formula	symmetry	theory	CB-edge spin splitting Δc from r2SCAN [meV]	r²SCAN linear spin-splitting constant α_CBM [eV Å]	proportion of Rashba-type spin texture at the CB edge calculated with r²SCAN [%]	uniaxial spin fraction at the CB edge (r2SCAN) [%]	r2SCAN overall share of conduction-band-edge spins along a single axis [%]	valence-band-edge valley splitting calculated with r²SCAN [meV]
MgHgSn2As4	I-4	r2SCAN with spin-orbit coupling	0.000	0.62	0.00	50	50	0.000